Simulation summary

formula, space group, case, method, remark, result, observed
Li2NpCl6, P42/mnm, -, r²SCAN+U, -, nearest neighbours (Li–Cl) 2.58 Å; nearest neighbours (Np–Cl) 2.61 Å, -
Co6USc3Ge2, P3m1, +1% equibiaxial strain in (0001), r2SCAN meta-GGA, -, lattice constant a 5.098 Å; lattice constant c 7.508 Å; density 8.566 g/cm³; mean distance to the nearest neighbour 2.495 Å; shortest distance from Co to its first shell of neighbours 2.364 Å; longest distance from Co to its first shell of neighbours 2.960 Å, -
Bi in place of Si at the interface of MoSi2(001) on Si(110), -, 1.59×10¹⁴ per cm², r2SCAN meta-GGA, the contact is strongly strained; an idealized interface; this method failed its lab check, "energy relative to the main interface site (in place of Si, in the interior of Si) 1.05 eV; energy relative to the main interface site (in place of Si, in the fifth atomic layer of Si) 0.85 eV; energy relative to the main interface site (in place of Si, in the second atomic layer of Si) 0.16 eV; energy relative to the main interface site (in place of Si, in the first atomic layer of Si) 0.00 eV; energy relative to the main interface site (in place of Si, in the first atomic layer of MoSi2) 0.53 eV; energy relative to the main interface site (in place of Si, in the interior of MoSi2) 2.86 eV", -
Ni2Fe4GeSi, P-4m2, -, r2SCAN meta-GGA, -, bulk modulus 198 GPa, -
In4HgP4Se, R3m, -, r2SCAN meta-GGA, -, hole mass (harmonic mean over directions) 0.159 m_e, -
PbO2, I4/m, -, G0W0@r²SCAN (with r²SCAN's spin-orbit coupling added), -, computed least direct gap by G0W0 with spin-orbit coupling 1.61 eV; computed excess of the least direct gap over the band gap by G0W0 with spin-orbit coupling 0.21 eV, -
Sn3Pd2RuMg3, P-62m, -, r2SCAN meta-GGA, -, formation energy -0.43 eV/atom, -
Al5P3As2, I-4m2, -, DFT (PBEsol), -, computed band gap 1.31 eV, -
ZnLiP3O9, P212121, -, r2SCAN meta-GGA, -, mean Bader charge (Li) 0.92 e; mean Bader charge (Zn) 1.49 e; mean Bader charge (P) 3.88 e; mean Bader charge (O) -1.56 e, -
Al6NaRb2F21, C2, Ba(Rb), r²SCAN with HSE06 band edges, "further charges may be stable; By its imaginary polar vibration the perfect crystal would distort at 0 K, and these numbers are for the undistorted form", zero phonon line (hole capture at charge 0) 8.31 eV; relaxation energy (hole capture at charge 0) 1.17 eV; mean phonon energy (hole capture at charge 0) 48 meV; lower bound on the Huang Rhys factor (hole capture at charge 0) 24.2; classical barrier to nonradiative capture (hole capture at charge 0) 10.90 eV; emission peak if radiative (hole capture at charge 0) 7.14 eV, -
Pb2Ti3O8, C2/m, holes, HSE06 + spin-orbit coupling, -, highest power factor over relaxation time (300 K) 4.3 ×10¹⁰ W/(m K² s); highest power factor over relaxation time (600 K) 12 ×10¹⁰ W/(m K² s); highest power factor over relaxation time (900 K) 20 ×10¹⁰ W/(m K² s), -
half-Heusler SnIrNb, -, T/K = 600, r2SCAN meta-GGA, -, frequency below which heat is carried in 100 nm grains (50%) 88 cm-1; frequency below which heat is carried in 100 nm grains (90%) 182 cm-1, -
W3RhB3, Cmcm, -, r2SCAN meta-GGA, -, states at the Fermi level per eV per atom of its element (W 5d) 0.66; states at the Fermi level per eV per atom of its element (Rh 4d) 0.65; states at the Fermi level per eV per atom of its element (B 2p) 0.093, -
NbTaSc2O8, P2, -, SCAN, doubtful, hole mass (harmonic mean over directions) 2.615 m_e, -
SnLaRbSe3, P21/m, -, r²SCAN+rVV10, -, quadrupole coupling size (La) 21.4 MHz; highest NQR line (La) 4.48 MHz; field gradient Vzz (Sn) -11.4 ×10²¹ V/m²; field gradient's asymmetry (Sn) 0.11, -
Rb24La7MoSb16O48, P-3m1, -, r2SCAN meta-GGA, -, density 4.78 g/cm³; energy above competing phases 35 meV/atom; cohesive energy 4.45 eV/atom, -
burnt lime (CaO), P63/mmc, T/K = 300, r2SCAN meta-GGA, -, lattice thermal conductivity 14 W/(m K); isotopically pure lattice thermal conductivity 14 W/(m K); lattice thermal conductivity in 100 nm grains 10 W/(m K); lattice thermal diffusivity 5.4 mm²/s; isochoric heat capacity 2.52 MJ/(m³ K); heat capacity weighted anharmonic linewidth percent of frequency 1.6, "CaO (Fm-3m): thermal conductivity = 14 W/(m K) (ceramic, pore-free)"
Sn2RbBrCl4, I4/mcm, -, r²SCAN+rVV10, -, hole mass (in the ab plane) 1.2 m_e; hole mass (along c) 2.8 m_e, -
chalcopyrite cadmium silicon diphosphide, -, -, "r²SCAN, under hydrostatic pressure", -, bulk modulus under hydrostatic pressure 83 GPa, -
GaZnON, Pmc21, -, r2SCAN meta-GGA, -, highest polar longitudinal frequency 779 cm-1, -
TiN(100) on an Ar(100) substrate, -, -, r²SCAN+rVV10, -, shortest distance across 3.43 Å; interface dipole 0.243 eV, -
Al17O21N3, P1, "V(N), site at 0.86 0.09 0.84, multiplicity 1, Wyckoff letter a", r²SCAN with HSE06 band edges, further charges may be stable, zero phonon line (electron capture at charge +2) 4.05 eV; mean phonon energy (electron capture at charge +2) 71 meV; emission peak if radiative (electron capture at charge +2) 2.67 eV, -
Pb2Sn2SSe3, P3m1, at 4.5 GPa, PET-OMAD-S (machine-learned potential), -, volume 29.8 Å³/atom, -
Ta3Ti2Ca4N9, P2/m, -, r2SCAN meta-GGA, -, volume 11.6 Å³/atom, -